When Gd3Fe5O12 (Ia-3d) is calculated with r²SCAN+U, the effective density of valence states at 300 K is 1.3e+20 per cm³, the distance to the next valence band of its spin is 0.00 eV and the distance to the valence top of the other spin is 0.03 eV.
We ran r²SCAN+U+rVV10 on Ag2 Cl6 Cr1 K1 (R3, #146) and found that its effective density of valence states at 300 K is 4.6e+20 per cm³, its distance to the next valence band of its spin is 0.00 eV and its distance to the valence top of the other spin is 0.03 eV.
We ran r²SCAN on Ba1 K2 O4 Ru1 (I$\bar{4}$m2, #119) and found that its effective density of valence states at 300 K is 6e+20 per cm³, its distance to the next valence band of its spin is 0.00 eV and its distance to the valence top of the other spin is 0.67 eV.
We ran r²SCAN+U on Cr1 F2 O8 P2 V1 (P$\bar{1}$, #2) and found that its effective density of valence states at 300 K is 7.9e+19 per cm³, its distance to the next valence band of its spin is 0.29 eV and its distance to the valence top of the other spin is 1.03 eV.
We ran r²SCAN+rVV10 on Cl5 Pu1 Sc1 (C2/c, #15) and found that its effective density of valence states at 300 K is 3.4e+20 per cm³ and its distance to the next valence band of its spin is 0.14 eV.
We ran r²SCAN+U+rVV10 on Cl6 Mg1 Tl1 V1 (C2/c, #15) and found that its effective density of valence states at 300 K is 2e+20 per cm³, its distance to the next valence band of its spin is 0.00 eV and its distance to the valence top of the other spin is 0.30 eV.
We ran r²SCAN+rVV10 on C$_{16}$H$_{16}$CuN$_{4}$O$_{8}$ (P$\bar{1}$, #2) and found that its effective density of valence states at 300 K is 5.9e+20 per cm³, its distance to the next valence band of its spin is 0.32 eV and its distance to the valence top of the other spin is 0.00 eV.
We ran r²SCAN+U on Zn2MnV3O8 (C2/m) and found that its effective density of valence states at 300 K is 2.5e+20 per cm³, its distance to the next valence band of its spin is 0.06 eV and its distance to the valence top of the other spin is 0.14 eV.
We ran r²SCAN+rVV10 on Br1 O1 Yb1 (P4/nmm, #129) and found that its effective density of valence states at 300 K is 9.2e+19 per cm³, its distance to the next valence band of its spin is 0.00 eV and its distance to the valence top of the other spin is 0.23 eV.
We ran r²SCAN+U on H2 K1 O6 P2 V1 (Cmc2$_{1}$, #36) and found that its effective density of valence states at 300 K is 1.5e+20 per cm³, its distance to the next valence band of its spin is 0.00 eV and its distance to the valence top of the other spin is 1.64 eV.
When AgMnF6 (P-1) is calculated with r²SCAN+U, the effective density of valence states at 300 K is 4.5e+20 per cm³, the distance to the next valence band of its spin is 0.63 eV and the distance to the valence top of the other spin is 0.34 eV.
We ran r²SCAN+U on Mg4NiO5 (C2/m) and found that its effective density of valence states at 300 K is 1.2e+20 per cm³, its distance to the next valence band of its spin is 0.00 eV and its distance to the valence top of the other spin is 0.50 eV.
When Cd1 Cl8 Np1 Tl2 (P2/m, #10) is calculated with r²SCAN+rVV10, the effective density of valence states at 300 K is 4.6e+19 per cm³, the distance to the next valence band of its spin is 0.16 eV and the distance to the valence top of the other spin is 0.18 eV.
We ran r²SCAN on Bi2 In1 Mg1 O6 (R3, #146) and found that its effective density of valence states at 300 K is 7.8e+20 per cm³, its distance to the next valence band of its spin is 0.08 eV and its distance to the valence top of the other spin is 0.01 eV.
We ran r²SCAN+rVV10 on Ce2 S6 Sc1 Tl3 (C2/m, #12) and found that its effective density of valence states at 300 K is 1.2e+21 per cm³, its distance to the next valence band of its spin is 0.00 eV and its distance to the valence top of the other spin is 0.96 eV.
When Li3CeS3 (R-3) is calculated with r²SCAN, the effective density of valence states at 300 K is 1.2e+21 per cm³, the distance to the next valence band of its spin is 0.00 eV and the distance to the valence top of the other spin is 2.08 eV.
When Cs2 Cu3 F12 V1 (C2/m, #12) is calculated with r²SCAN+U, the effective density of valence states at 300 K is 6.9e+20 per cm³, the distance to the next valence band of its spin is 0.10 eV and the distance to the valence top of the other spin is 0.08 eV.
We ran r²SCAN+U on F7 Tl3 W1 (R3m, #160) and found that its effective density of valence states at 300 K is 6.1e+19 per cm³, its distance to the next valence band of its spin is 0.00 eV and its distance to the valence top of the other spin is 1.98 eV.
When La13Gd3O24 (P1) is calculated with r²SCAN, the effective density of valence states at 300 K is 3.9e+20 per cm³, the distance to the next valence band of its spin is 0.00 eV and the distance to the valence top of the other spin is 0.04 eV.
When Cd2 F8 K1 Mo1 (P2/m, #10) is calculated with r²SCAN+U, the effective density of valence states at 300 K is 8.5e+20 per cm³, the distance to the next valence band of its spin is 0.04 eV and the distance to the valence top of the other spin is 1.87 eV.
When Ag1 Ba1 Pu1 S3 (Cmcm, #63) is calculated with r²SCAN+rVV10, the effective density of valence states at 300 K is 2.2e+19 per cm³, the distance to the next valence band of its spin is 0.14 eV and the distance to the valence top of the other spin is 1.37 eV.
We ran r²SCAN on Gd1 La5 N6 (P1, #1) and found that its effective density of valence states at 300 K is 2.2e+19 per cm³, its distance to the next valence band of its spin is 0.17 eV and its distance to the valence top of the other spin is 0.02 eV.
When Cd1 F7 Mo1 Tl1 (Cmcm, #63) is calculated with r²SCAN+U, the effective density of valence states at 300 K is 6.4e+20 per cm³, the distance to the next valence band of its spin is 0.00 eV and the distance to the valence top of the other spin is 1.58 eV.
When K4PbPu3O12 (Im-3m) is calculated with r²SCAN, the effective density of valence states at 300 K is 3.5e+19 per cm³, the distance to the next valence band of its spin is 0.25 eV and the distance to the valence top of the other spin is 0.65 eV.
We ran r²SCAN on Am1 I1 Na2 O6 (R$\bar{3}$, #148) and found that its effective density of valence states at 300 K is 5.1e+20 per cm³, its distance to the next valence band of its spin is 0.00 eV and its distance to the valence top of the other spin is 2.10 eV.
When Br6 Li1 Np1 Pb1 (P$\bar{3}$1c, #163) is calculated with r²SCAN+rVV10, the effective density of valence states at 300 K is 7.2e+20 per cm³, the distance to the next valence band of its spin is 0.00 eV and the distance to the valence top of the other spin is 1.49 eV.